## Sc2Co3Ir (R-3m)
r2SCAN results
Sc spin moment magnitude (with SOC): 0.30 μB
Co spin moment magnitude (with SOC): 1.75 μB
Ir spin moment magnitude (with SOC): 0.24 μB
total spin magnetization with SOC: 4.10 μB per formula unit

## LaRhIrSb2 (P4/nmm)
r2SCAN results
Rh spin moment magnitude (with SOC): 0.38 μB

## CuCm2O4 (I4/mmm)
r²SCAN+U results
Cu spin moment magnitude (with SOC): 0.49 μB
size of the spin moment μS per curium atom with spin-orbit interaction included: 6.14 μB

## K2Np3O8(TeO3)2 (P-1)
r2SCAN results
Np spin moment magnitude (with SOC): 0.75 μB